{"formula": "Sr5SeS4", "sg": "C2/m", "xc": "r2SCAN+rVV10", "closest Sr–S contact distance [Å]": 3.00, "closest Sr–Se contact distance [Å]": 3.07}
{"formula": "Cs2LiAgCl4", "sg": "P4mm", "xc": "r2SCAN+rVV10 shifted to the HSE06 gap", "photon energy at which the direct absorption coefficient reaches 1 μm⁻¹ [eV]": 5.09, "calculated absorption onset energy minus bandgap [eV]": 0.94, "photon energy at which the direct absorption coefficient reaches 10 μm⁻¹ [eV]": 5.99, "coefficient of direct absorption for 589 nm light [per μm]": 0.00, "limiting efficiency of a 0.5-micrometre-thick solar cell based on the direct absorption spectrum [%]": 0.0}
{"formula": "NiAs-type NbS", "sg": "P63/mmc", "case": "-1% uniaxial strain along [1-100]", "xc": "MACE-MPA-0 (machine-learned potential)", "lowest optical-branch frequency at the BZ center (negative for an imaginary mode) [cm⁻¹]": 125.6}
{"formula": "In2VO5", "sg": "Pnma", "xc": "r²SCAN", "remark": "the magnetic order is undecided", "magnetic moment per atom [μ_B/atom]": 0.1}
{"formula": "cubic InP(110)/orthorhombic BiInO3(010)", "xc": "r2SCAN+rVV10", "W_sep [J m⁻²]": 1.34, "smallest cross-interface atomic separation [Å]": 2.15, "interfacial dipole shift [eV]": 0.248}
{"formula": "La3FeSb", "sg": "Pm-3m", "xc": "r2SCAN+rVV10", "imaginary part of the interband dielectric function at 0.5 eV": 36, "imaginary part of the interband dielectric function at 0.75 eV": 18, "imaginary part of the interband dielectric function at 1 eV": 14, "imaginary part of the interband dielectric function at 1.25 eV": 16, "imaginary part of the interband dielectric function at 1.5 eV": 15, "imaginary part of the interband dielectric function at 2 eV": 19}
{"formula": "K3Ta3Si2O13", "sg": "P-62m", "xc": "r²SCAN", "bulk elastic modulus [GPa]": 117}
{"formula": "V3Cu4", "sg": "P6/mmm", "xc": "PBEsol", "lowest optical-branch frequency at the BZ center (negative for an imaginary mode) [cm⁻¹]": 103.4, "phonon resistivity ρ_ph perpendicular to c at T = 300 K [μΩ cm]": 34.75, "phonon-limited electrical resistivity ρ_c at 300 K [μΩ cm]": 53.55, "e-ph coupling constant": 0.805, "electron mean free path λ (300 K) [nm]": 3.247}
{"formula": "roterbärite (BiCuPdSe3)", "case": "Se monovacancy (VSe), Wyckoff site 4a, x = 0.23, y = 0.13, z = 0.91", "xc": "r2SCAN with HSE06 band edges", "remark": "further charges may be stable", "ε(+/0) − E_v [eV]": 0.29, "E_c − ε(+/0) [eV]": 0.71}
{"formula": "SnGe4Si5", "sg": "I-4", "xc": "r²SCAN", "magnetic moment per atom [μ_B/atom]": 0.0}
{"formula": "Ti3Mn2Au", "sg": "P4/mmm", "xc": "r²SCAN", "magnetic moment per atom [μ_B/atom]": 0.0}
{"formula": "β′-TaRu(110)/CaCu5-type ThIr5(10-10)", "xc": "r2SCAN+rVV10", "W_sep [J m⁻²]": 5.27, "smallest cross-interface atomic separation [Å]": 2.45, "contact potential difference V_CPD [eV]": -1.00}
{"formula": "Nb13Ru3", "sg": "Amm2", "xc": "r²SCAN", "hyperbolic spectral bandwidth Δ(ħω) [eV]": 0.00, "average interband dielectric loss factor ε″ over the 800–2500 nm band": 58}
{"formula": "Rb4ThMo4O16", "sg": "C2/c", "case": "Rb vacancy, site 8f at 0.23 0.25 0.65", "xc": "HSE06", "ε(+/-) − E_v [eV]": 1.05, "E_c − ε(+/-) [eV]": 4.10}
{"formula": "VSbSe3", "sg": "Pnma", "case": "temperature: 300 K", "xc": "r2SCAN+rVV10", "median free path ℓ of the phonons that carry heat [nm]": 26, "v_median of heat-carrying phonons [km s⁻¹]": 1.7, "median heat-carrier lifetime [ps]": 15}
{"formula": "NiCu4Zn", "sg": "C2/m", "xc": "r²SCAN", "heat of formation [eV per atom]": 0.0}